First-principles data

compound & space group & case & functional & remark & result \\
\hline
SrCd2As2 & P-3m1 & - & r2SCAN+rVV10 & - & specific heat at constant volume at 298 K 0.261 kJ/(kg K) \\
TlPt2Se3 & P-3m1 & - & r²SCAN & - & B0 32 GPa \\
Pr3Co4Sn13 & Pm-3n & - & r²SCAN & - & mean atoms-in-molecules (AIM) basin volume for Pr 21.1 Å³; mean atoms-in-molecules (AIM) basin volume for Co 15.3 Å³; mean atoms-in-molecules (AIM) basin volume for Sn 24.5 Å³ \\
Eu6TaO12 & R-3 & - & HSE06 & - & calculated bandgap Eg for a single spin orientation 6.23 eV \\
CaNiP2O7 & P-1 & - & r2SCAN+U & - & theoretical density 3.64 g cm⁻³; energy relative to the most stable decomposition products 5 meV/atom \\
CaNiAgSi2 & F222 & - & LDA (VWN) & - & near-Fermi-level density of states (DOS, window half-width ≈ 0.4 eV) 0.526 states/eV per atom \\
Tl2CrUCl8 & P-1 & - & r2SCAN+U+rVV10 & - & U 5f orbital occupancy per atom 2.8; barycentre of the filled part of the U 5f band referenced to the valence band edge Ev -0.97 eV; Cl 3p orbital occupancy per atom 5.4; barycentre of the filled part of the Cl 3p band referenced to the valence band edge Ev -3.23 eV \\
Sr3Ga2P4 & Pnnm & - & HSE06 with spin–orbit coupling & - & intrinsic Seebeck coefficient at 600 K -219 μV K⁻¹; intrinsic Seebeck coefficient at 900 K -206 μV K⁻¹ \\
LiRhSe2 & P-3m1 & (10-10) surface plane, thickness t = 6.5 Å & HSE06 & - & surface IP 5.87 eV \\
AgHg2BS4 & Pmn21 & electron carriers & r2SCAN with spin–orbit coupling & - & 600 K Seebeck coefficient when doped to 1e+18 carriers per cubic centimeter -344 μV K⁻¹; 600 K Seebeck coefficient when doped to 1e+19 carriers per cubic centimeter -164 μV K⁻¹; 600 K Seebeck coefficient when doped to 1e+20 carriers per cubic centimeter -54 μV K⁻¹ \\
Hf2AuZn2 & P4/mbm & - & r²SCAN & - & reflectivity at 450 nm 47 %; reflectivity at 550 nm 50 %; reflectivity at 633 nm 48 %; reflectivity at 650 nm 49 % \\
CsH2I & Pmmn & - & r2SCAN shifted to the HSE06 gap with spin–orbit coupling & - & direct absorption onset at α = 1 μm⁻¹ 5.17 eV; calculated excess of the optical onset over the energy gap 0.04 eV; direct absorption onset at α = 10 μm⁻¹ 5.65 eV; 589 nm absorption coefficient due to k-conserving transitions 0.00 per μm; ideal solar cell efficiency η (thickness L = 0.5 μm, direct absorption) 0.0 % \\
C7H11NO5 & P-1 & - & r2SCAN+rVV10 & - & G-modulus 6.1 GPa; elastic modulus 16.6 GPa; transverse contraction ratio 0.35; theoretical density 1.54 g cm⁻³; modulus of hydrostatic compression 17.4 GPa; Ranganathan–Ostoja-Starzewski anisotropy index 2.8 \\
BaCuN & C2/c & (001) surface & RPBE & - & RPBE ΔE_ads(*N) 0.77 eV \\
RbIn(CO3)(OH)2 & Cmcm & - & HSE06 & - & calculated direct band gap 5.25 eV; calculated Eg (with SOC) 5.25 eV \\
CoNiAgCu & Pmm2 & - & r²SCAN & - & net spin moment 0.64 μB/atom \\
Y2CoGe2 & C2/m & - & r2SCAN with spin–orbit coupling & - & magnetic anisotropy constant K 0.17 MJ/m³; magneto-crystalline anisotropy energy E_MCA 0.10 meV per magnetic atom; spin magnetization 0.06 T \\
amorphous 26.6La2O3–49.4ZrO2–24.1HfO2 (mol%) & - & - & r2SCAN with HSE06's shift & a learned potential made the glass & calculated Tauc gap 5.255 eV; n (λ = 633 nm) 2.107 \\
NbIr & P4/mmm & -2% uniaxial strain along [001] & HSEsol & - & near-Fermi-level density of states (DOS, window half-width ≈ 0.2 eV) 0.603 states/eV per atom; ⟨vF⟩ 8.337 10⁵ m/s \\
amorphous 70.9Al2O3–29.1TiO2 (mol%) & - & - & r2SCAN with HSE06's shift & a learned potential made the glass & calculated Tauc gap 4.389 eV; n (λ = 633 nm) 1.815 \\
BaPd5Si2 & Immm & (121) surface plane & r²SCAN & - & E_surf 1.05 J/m2 \\
r-boron monosulfide & - & phosphorus-on-sulfur substitution (P_S), growth conditions most conducive to defect formation & r2SCAN+rVV10 with HSE06 band edges & - & defect formation enthalpy with the Fermi energy at midgap 0.82 eV \\
Bi2MnRuO8 & Cmmm & at 600 K & r2SCAN+U & metallic, and in good metals electrons carry most of the heat; the lattice part leaves out scattering by electrons, so may be too high & lattice thermal conductivity 3.9 W/(m·K); phonon thermal conductivity of the isotopically pure crystal 4.0 W/(m·K); κL at 100 nm grain size 3.2 W/(m·K); thermal diffusivity due to phonons 1.3 mm²/s; CV per unit volume 3.14 MJ/(m³ K); heat-capacity-weighted anharmonic linewidth (% of frequency) 5.8 \\
BiScO4 & P21212 & - & HSE06 & - & volume per atom 12.5 Å³ per atom \\